According to r2SCAN+U, MoO2 [I4/m] (remark: the magnetic order is undecided) has a net magnetization of 0.00 μB/atom.
According to PET-OMat-S (machine-learned potential), CsFe2Bi2 [I4/mmm] has a Hill-averaged shear modulus GH of 20.06 GPa, an E_VRH of 51.13 GPa, an elastic stiffness coefficient c11 of 58.34 GPa, an elastic stiffness coefficient c12 of 31.86 GPa, an elastic stiffness coefficient c13 of 27.98 GPa and an elastic stiffness coefficient c33 of 49.44 GPa.
At the r2SCAN meta-GGA level, ordered Mg0.5Cd0.5O [R-3m] shows a wavenumber of the highest-lying longitudinal polar phonon of 599 1/cm.
According to HSE06 hybrid DFT, Al incorporated on the Ge sublattice neighboring Hf incorporated on the Ge sublattice in α-quartz GeO2 has a net spin magnetic moment ms at defect charge 0 of 1 μ_B and a net spin magnetic moment ms at defect charge -1 of 0 μ_B.
At the r2SCAN + SOC level, holes in Ta3N5 [Cmcm] shows a maximum PF/τ at room temperature of 10 ×10¹⁰ W/(m K² s), a maximum PF/τ at 600 K of 26 ×10¹⁰ W/(m K² s) and a maximum PF/τ at 900 K of 38 ×10¹⁰ W/(m K² s).
According to r2SCAN+rVV10, Li2CuI3 [Cc] has an average net Bader charge per Li atom of 0.89 e, an average net Bader charge per Cu atom of 0.39 e and an average net Bader charge per I atom of -0.72 e.
According to HSE06 hybrid DFT, the neutral H interstitial in Sr2Zn3Ga5 [P-4m2] (cell size N_atoms = 30) (remark: doubtful) has an average DOS within approximately ±0.4 eV of the Fermi level of 0.251 states/eV per atom.
According to r2SCAN meta-GGA, Pr2Cr3Co14 [R-3m] has an average net Bader charge per Pr atom of 1.48 e, an average net Bader charge per Cr atom of 0.51 e and an average net Bader charge per Co atom of -0.32 e.